Computed values

triclinic C₁₄H₂₈Eu₂N₄O₂₄ in P1̄ / r²SCAN+rVV10 / conventional cell volume 671.8 Å³ / number of formula units Z 1 / volume per atom 9.330 Å³
T′-phase La₂CuO₄ / DFT-r2SCAN / conventional cell volume (Z = 2) 201.1 Å³
rhombohedral Ir₂Pt₃ in R3̄m / DFT-r2SCAN / conventional cell volume (hexagonal axes) 223.8 Å³ / number of formula units Z 3 / volume per atom 14.92 Å³
monoclinic Sb₂S₅ in P2₁ / r²SCAN+rVV10 / conventional cell volume 379.8 Å³ / number of formula units Z 2
Nb2In in I4/mmm / MS2 / conventional cell volume 113.8 Å³ / number of atoms in the cell 6 / volume per atom 18.97 Å³
orthorhombic Ti₆Mn₃TlCd₂ in Cmmm / PET-OMat-S (machine-learned potential) / conventional cell volume (Z = 2) 390.9 Å³
BaSr2Si3N6 in P21/c / r²SCAN+rVV10 / conventional cell volume 678.2 Å³ / number of formula units Z 4
monoclinic Rb₂PdSeS in C2/m / DFT-r2SCAN / conventional cell volume (20 atoms) 560.7 Å³ / volume per atom 28.03 Å³
rhombohedral Hf₃ZrCN₂ in R3m / PET-OMAD-S (machine-learned potential) / conventional cell volume (hexagonal axes, Z = 3) 282.2 Å³
tetragonal KLaCo₄As₄ in P4/mmm / DFT-r2SCAN / conventional cell volume 187.6 Å³ / number of formula units Z 1
rhombohedral SrSc₇As₄S₄ in R3̄m / DFT-r2SCAN / conventional cell volume (hexagonal axes, 48 atoms) 967.7 Å³ / volume per atom 20.16 Å³
tetragonal Sc₄HfZn₅ in P4/mmm / DFT-r2SCAN / conventional cell volume (Z = 1) 182.9 Å³
GaAlAs2 in Cm / DFT-PBEsol / conventional cell volume 365.0 Å³ / number of atoms in the cell 16
orthorhombic BaAgGa₂ in Cmcm / DFT-PBEsol / conventional cell volume 387.5 Å³ / number of formula units Z 4 / volume per atom 24.22 Å³
tetragonal RuCoNiAl₃ in P4mm / SevenNet-0 (machine-learned potential) / conventional cell volume (6 atoms) 74.80 Å³
rhombohedral CaHgBr₂ in R3̄m / DFT-PBEsol / conventional cell volume (hexagonal axes) 419.5 Å³ / number of formula units Z 3